Simulation summary

r²SCAN run on RbScAl4CTeSe5 (Cm, No. 8) finished: volume of the unit cell = 622.7 Å³, number of formula units Z = 2
r²SCAN run on Zr3ZnN (Cmcm) finished: unit cell volume (Z = 4) = 342.2 Å³, volume per atom = 17.11 Å³
GGA-PBE run on LiLaSn2O6 (I-42m, No. 121) finished: cell volume (20 atoms) = 267.2 Å³
PET-OMat-S (machine-learned potential) run on Sr2Mg2Pd2SnGe3 (C2) finished: conventional cell volume = 447.8 Å³, number of formula units Z = 2, volume per atom = 22.39 Å³
r2SCAN+SOC run on SrRu2GeAs (I4mm, No. 107) finished: conventional cell volume = 192.2 Å³, number of formula units Z = 2
r²SCAN run on Li3MgO (Pm-3m) finished: volume of the unit cell (Z = 1) = 69.07 Å³, volume per atom = 13.81 Å³
rev-vdW-DF2 run on NbWS4 (Pmma) finished: cell volume V = 224.2 Å³, number of formula units Z = 2
PET-OMat-S (machine-learned potential) run on Ni2CuAg5 (P2/m, No. 10) finished: cell volume = 122.2 Å³, number of atoms in the cell = 8
r²SCAN run on Cr5PoTe4 (I4/m, No. 87) finished: volume of the unit cell = 481.0 Å³, number of atoms in the cell = 20
PET-OMat-S (machine-learned potential) run on Bi3Se2S2 (C2/m, No. 12) finished: cell volume (14 atoms) = 434.5 Å³, volume per atom = 31.04 Å³
r2SCAN+rVV10 run on LiMg3IrPtGa2 (P3m1, No. 156) finished: unit-cell volume = 134.9 Å³, number of atoms in the cell = 8
HSE run on BeAg2GeS4 (I-42m, No. 121) finished: volume of the conventional unit cell (Z = 2) = 317.6 Å³
r²SCAN run on ThPt2B2C (I4/mmm, No. 139) finished: unit cell volume = 159.8 Å³, number of formula units Z = 2, volume per atom = 13.32 Å³
GGA-PBE run on CeBe2C2 (Fddd, No. 70) finished: cell volume V (40 atoms) = 408.0 Å³
MACE-MPA-0 (machine-learned potential) run on Bi4O4TeSe (Cmmm, No. 65) finished: volume of the conventional unit cell = 397.0 Å³, number of formula units Z = 2, volume per atom = 19.85 Å³
r²SCAN run on Sr2SnTiO6 (I4/m, No. 87) finished: volume of the conventional unit cell = 251.5 Å³, number of formula units Z = 2, volume per atom = 12.58 Å³
r2SCAN+D3(BJ) run on Bi4Se3 (R-3m, No. 166) finished: unit cell volume (hexagonal axes) = 1295 Å³, number of formula units Z = 6
PET-MAD-S 1.6 (machine-learned potential) run on Mg2SeTe (P4/mmm) finished: unit cell volume (4 atoms) = 94.01 Å³
PET-OMat-S (machine-learned potential) run on LaRhSi2 (Cmcm, No. 63) finished: unit cell volume = 311.0 Å³, number of atoms in the cell = 16
GGA-PBEsol run on MoCu5 (P2/m, No. 10) finished: conventional cell volume (Z = 1) = 72.93 Å³
r2SCANh run on calcium metagermanate (C2/c, No. 15) finished: unit-cell volume (Z = 8) = 532.8 Å³
r²SCAN run on MgCd4HgSe3S3 (Cm, No. 8) finished: conventional cell volume (Z = 2) = 643.0 Å³
r2SCANh run on lithium arsenide (Fm-3m, No. 225) finished: unit cell volume (Z = 4) = 226.9 Å³
rev-vdW-DF2 run on GeSH2 (Cm, No. 8) finished: unit cell volume (Z = 2) = 156.5 Å³, volume per atom = 19.56 Å³
HSE run on B4P3Bi (I-42m, No. 121) finished: volume of the conventional unit cell (16 atoms) = 211.7 Å³
r2SCAN+D3(BJ)-ATM run on V5Mo (P-3m1) finished: unit cell volume (6 atoms) = 80.82 Å³
r2SCAN+rVV10 run on Co4W2Si3Ge (Amm2, No. 38) finished: unit cell volume = 246.6 Å³, number of formula units Z = 2
optB86b-vdW run on Nb3Mn2Ag (P4/mmm, No. 123) finished: unit cell volume (6 atoms) = 92.68 Å³
r2SCAN+rVV10 run on Tl4YAc3Te8 (R-3m, No. 166) finished: unit cell volume (hexagonal axes) = 1841 Å³, number of formula units Z = 3
r2SCAN+rVV10 run on Cd4Te6O13Cl6 (P-1, No. 2) finished: volume of the unit cell (Z = 2) = 1009 Å³
r²SCAN run on ordered K1.5Li0.5O (Ibam, No. 72) finished: unit cell volume (24 atoms) = 469.9 Å³
r²SCAN run on Cr2Pd9Ag (P4/mmm, No. 123) finished: unit cell volume = 179.6 Å³, number of atoms in the cell = 12, volume per atom = 14.97 Å³